Simulation summary

Within r2SCAN, Ba$_4$GeP (No. 123) (strained +3.6% in shear between [110] and [001]) is found to have a lowest optical phonon at the zone centre (negative if imaginary) of 33.12 cm⁻¹.

Within PET-OMat-S (machine-learned potential), PdPtGe (No. 186) is found to have a lowest optical phonon at the zone centre (negative if imaginary) of 74.88 cm⁻¹.